DFT results

compound  space group  theory  result
cubic Zr2MoPd  #225  OFR2  unit cell volume (Z = 4) 288.2 Å³
triclinic C26H32Cl4N4O2Pt  #2  r2SCAN+rVV10  unit cell volume 681.7 Å³; number of formula units Z 1
tetragonal CaInO2  #123  r2SCAN  unit cell volume (Z = 1) 57.28 Å³
BaCoTeO6  P312  r2SCAN+U  unit cell volume (9 atoms) 129.6 Å³
MgZnTe2  Pnma  r2SCAN+rVV10  unit cell volume (16 atoms) 570.4 Å³
cubic AuAgZn2  #225  PBE+D3  unit cell volume 251.7 Å³; number of atoms in the cell 16
rhombohedral Cs3Hg2MnCl9  #166  r2SCAN+U+rVV10  unit cell volume (hexagonal axes, Z = 3) 1322 Å³
Fe3CoB4  C222  PBEsol  unit cell volume 248.1 Å³; number of formula units Z 4
monoclinic C28H20N2O4  #15  PET-OMat-S+D3(BJ) (machine-learned potential)  unit cell volume 2036 Å³; number of formula units Z 4
AgCu2In  F-43m  PBE  unit cell volume (Z = 4) 255.2 Å³
tetragonal LuSb2O4I  #123  r2SCAN  unit cell volume 136.4 Å³; number of atoms in the cell 8
monoclinic HfTi2CrC4  #12  PBEsol  unit cell volume (16 atoms) 161.3 Å³
tetragonal LaRh4Sn6  #121  PET-OMat-S (machine-learned potential)  unit cell volume 484.7 Å³; number of atoms in the cell 22; volume per atom 22.03 Å³
tetragonal Ta3Ru4Cd2  #139  r2SCAN  unit cell volume 297.2 Å³; number of formula units Z 2
LiCuHgBr4  I-4  r2SCAN  unit cell volume (14 atoms) 399.8 Å³
orthorhombic SrZnOTe  #63  PBE  unit cell volume 417.9 Å³; number of atoms in the cell 16; volume per atom 26.12 Å³
tetragonal BaLu4In5  #123  PBE  unit cell volume 275.9 Å³; number of formula units Z 1; volume per atom 27.59 Å³
trigonal Zr10Sb6I  #162  r2SCAN+rVV10  unit cell volume (17 atoms) 377.9 Å³; volume per atom 22.23 Å³
cubic barium diselenide  #205  r2SCAN+rVV10  unit cell volume (12 atoms) 445.0 Å³
cubic Ru2NiAl  #225  PBEsol  unit cell volume (16 atoms) 201.4 Å³; volume per atom 12.59 Å³
monoclinic Li4HfPtO6  #5  r2SCAN+D3(BJ)-ATM  unit cell volume 226.5 Å³; number of formula units Z 2
orthorhombic La2Rh2Sb  #71  r2SCAN  unit cell volume 232.9 Å³; number of atoms in the cell 10; volume per atom 23.29 Å³
rhombohedral HgGa4P4S  #160  PET-OMAD-S (machine-learned potential)  unit cell volume (hexagonal axes) 627.8 Å³; number of formula units Z 3
monoclinic Ga5As3Sb2  #5  PBE  unit cell volume (20 atoms) 522.5 Å³